DFT results

| Compound | Space group | Case | Theory | Remark | Result |
|---|---|---|---|---|---|
| TbTlTe₂ | R3̄m | - | r2SCAN+rVV10 | - | rms displacement along one axis at 0 K (Tl) 0.045 Å; rms displacement along one axis at 0 K (Tb) 0.037 Å; rms displacement along one axis at 0 K (Te) 0.040 Å |
| L12 CuNi₃ | - | (111) surface, outermost layer CuNi3, subsurface CuNi3 | r²SCAN | - | surface energy 1.98 J/m2 |
| ZnGa4As4S | R3m | Ga vacancy, site 3a at 0 0 0.4 | r2SCAN with HSE06 band edges | further charges may be stable | transition level above valence band (-2/-3) 0.90 eV; transition level below conduction band (-2/-3) 0.52 eV |
| Pd13Al5 | C2/m | - | r²SCAN | - | plasma frequency 3.92 eV; rms Fermi velocity 6.08 ×10⁵ m/s; resistivity times mean free path 20.4 ×10⁻¹⁶ Ω m²; lowest plasma frequency 3.43 eV; highest plasma frequency 4.28 eV; resistivity times mean free path along best axis 17.8 ×10⁻¹⁶ Ω m² |
| Ra4ZrRu3O12 | R-3m | - | r²SCAN | - | mean Bader charge (Ra) 1.65 e; mean Bader charge (Zr) 2.60 e; mean Bader charge (Ru) 1.73 e; mean Bader charge (O) -1.20 e |
| YRh₂(111) [Fd3̄m]/Fe₃C(010) [Pnma] | - | - | r2SCAN+rVV10 | - | work of separation 3.87 J/m²; shortest distance across 2.51 Å; contact potential -0.75 eV |
| V2MoCr8 | C2/m | - | r²SCAN | - | elastic constant (C11) 278 GPa; elastic constant (C12) 33.8 GPa; elastic constant (C13) 35.8 GPa; elastic constant (C22) 308 GPa; elastic constant (C23) 33.0 GPa; elastic constant (C33) 282 GPa |
| Ti₂Bi₂O₇ | Ima2 | - | r²SCAN | - | energy of formation -2.42 eV/atom |
| AgCsAsCl₆ | C2 | +1% [001] uniaxial strain, lateral dimensions fixed | r²SCAN | - | lowest optical phonon at the zone centre (negative if imaginary) 24.89 cm⁻¹ |
| HfRh5As | P4/mmm | - | r²SCAN | - | quadrupole coupling size (As) 38.2 MHz; highest NQR line (As) 19.1 MHz |
| chalcopyrite-type CuPN₂ | - | - | GGA-PBEsol | - | lowest optical phonon at the zone centre (negative if imaginary) 118.7 cm⁻¹; lattice thermal conductivity along the c axis at 300 K 18.39 W/(m K) |
| kesterite SnZnCu₂Se₄ | I4̄ | - | r²SCAN | - | bulk over shear modulus 2.39; longitudinal sound speed 4.21 km/s; transverse sound speed 2.18 km/s; mean sound speed 2.44 km/s; Debye temperature 255 K; minimum lattice thermal conductivity 0.59 W/(m K) |
| ZrBa₂F₈ | Pnma | (001) surface, outermost layer 2 F, subsurface F, from the bulk band edges | HSE | - | surface electron affinity 1.64 eV |
| La₆SbAs₃Se₂ | C2/m | - | r2SCAN+rVV10 | - | mean Bader basin volume (La) 23.4 Å³; mean Bader basin volume (Sb) 42.1 Å³; mean Bader basin volume (As) 35.5 Å³; mean Bader basin volume (Se) 34.7 Å³ |
| GaPd₁₄Cr | P4/mmm | - | r²SCAN | - | nearest neighbours (Cr–Pd) 2.72 Å; nearest neighbours (Pd–Ga) 2.72 Å; nearest neighbours (Pd–Pd) 2.72 Å |
| Ir₄MnY₂As₃ | P4̄m2 | - | MGGAC | not the ground state | density of states within about 0.2 eV of the Fermi level 0.439 states/eV per atom; spin polarisation near the Fermi level -29.63 %; largest spin moment on one atom 3.527 μB |
| BaMgSnAs2 | Cmc21 | - | r2SCAN+rVV10 | - | energy of formation -0.85 eV/atom |
| Au₄MgY₅ | P4/mmm | - | r²SCAN | - | electrons per atom (filled shells, Y 4d) 2.2; band centre from the Fermi level (filled shells, Y 4d) -2.28 eV; electrons per atom (filled shells, Au 5d) 9.6; band centre from the Fermi level (filled shells, Au 5d) -5.05 eV |
| Sr3Ca5Co4Fe4O24 | P1 | - | HSE | - | computed gap of one spin 1.93 eV |
| MnFe2Sn3 | Cmmm | (001) surface | r²SCAN | - | work function 4.66 eV |
| KSbS₃ | P2₁ | - | r2SCAN+rVV10 | - | mean electron mass 0.74 m_e |
| NbO₅As | P4/n | arsenic vacancy (VAs), optimal growth conditions for forming the defect | r2SCAN with HSE06 band edges | further charges may be stable | formation energy with Fermi level at valence band top (charge +3) 1.77 eV; formation energy with Fermi level at valence band top (charge +2) 2.74 eV; formation energy with Fermi level at valence band top (charge +1) 4.86 eV; formation energy with Fermi level at valence band top (charge 0) 6.95 eV; formation energy with Fermi level at valence band top (charge -1) 9.63 eV; formation energy with Fermi level at valence band top (charge -2) 12.47 eV |
| SrLaGaO4 | I4mm | at 300 K | r²SCAN | - | lattice thermal conductivity within one 100 nm grain (a) 2.9 W/(m K); lattice thermal conductivity within one 100 nm grain (b) 2.9 W/(m K); lattice thermal conductivity within one 100 nm grain (c) 2.5 W/(m K) |
| Ni₅Mn₄Si₃ | Amm2 | - | r²SCAN | - | electrons per atom (filled shells, Mn 3d) 5.6; band centre from the Fermi level (filled shells, Mn 3d) -3.19 eV; electrons per atom (filled shells, Ni 3d) 8.9; band centre from the Fermi level (filled shells, Ni 3d) -2.45 eV; electrons per atom (filled shells, Si 3p) 3.3; band centre from the Fermi level (filled shells, Si 3p) -4.81 eV |
| C₁₂H₁₁IO | P1̄ | - | r2SCAN+rVV10 | - | quadrupole coupling size (I) 1722 MHz; highest NQR line (I) 516 MHz |
| YRu4Sn6 | I-42m | - | PBEsol with spin–orbit coupling | - | superconducting gap 0.046 meV; London penetration depth 150 nm; coherence length 550 nm; Sommerfeld coefficient with phonon enhancement 23 mJ/(K² mol of formula units); states of both spins at Fermi level 0.63 per eV per atom; plasma energy 1.5 eV |
| SrMg4Au2 | P42/mnm | - | r²SCAN | - | permittivity at 633 nm (ε1) -19; permittivity at 633 nm (ε2) 16 |
| PdV₅ | Cmmm | lattice parameters set to Nb₅Pd values | r²SCAN | doubtful | lowest optical phonon at the zone centre (negative if imaginary) -159.9 cm⁻¹ |
| La3Pd2Zn2Si4 | Immm | - | r²SCAN | - | electrons per atom (filled shells, Zn 3d) 9.9; band centre from the Fermi level (filled shells, Zn 3d) -7.57 eV; electrons per atom (filled shells, Si 3p) 3.1; band centre from the Fermi level (filled shells, Si 3p) -2.88 eV |
| Ga₃Zr₅S | P6₃/mcm | - | r²SCAN | metallic, and in good metals electrons carry most of the heat | bulk over shear modulus 1.56; longitudinal sound speed 5.86 km/s; transverse sound speed 3.44 km/s; mean sound speed 3.82 km/s; Debye temperature 424 K; minimum lattice thermal conductivity 0.99 W/(m K) |
| TiCo5Ga4 | P4/mmm | - | r²SCAN | - | resistivity times mean free path along worst axis 644 ×10⁻¹⁶ Ω m² |
| Sc₄GeCBi | P2₁/m | neutral carbon vacancy (VC), supercell size: 28 atoms, reference: pure elements | MS-B86bl | doubtful: it includes the strain energy of another functional's geometry | defect formation energy 1.86 eV |